Task: estimate the G0W0 with spin-orbit coupling result for monoclinic Sr23SiO24 in Cm.
Answer: calculated energy band gap 2.95 eV

Task: estimate the r²SCAN result for orthorhombic Pd2YBa in Pmmn.
Answer: ⟨γ⟩_Wulff 0.41 J/m^2, percentage of total facet area from the dominant form in the equilibrium morphology 59 %, equilibrium crystal shape (ECS) flatness 3.03, elongation of the equilibrium morphology 1.02, sphericity of the equilibrium crystal shape 0.74 and formation energy ΔEf for a 5 nm crystallite -0.599 eV/atom